Simulation summary

LaPt3Ge2 (C2/m); DFT (r2SCAN); La-5d N(E$_F$) per eV per La atom 0.57; La-4f N(E$_F$) per eV per La atom 0.088; Pt-5d N(E$_F$) per eV per Pt atom 0.41; Ge-4s N(E$_F$) per eV per Ge atom 0.036; Ge-4p N(E$_F$) per eV per Ge atom 0.42